DFT results

Within r2SCAN, Ti2Nb2C3 (C2/m) is found to have a unit-cell volume of 168.7 Å³ and a number of formula units Z of 2.

MnP-type WP (Pnma) was studied in PBEsol, where its unit-cell volume equals 114.2 Å³ and its number of formula units Z equals 4.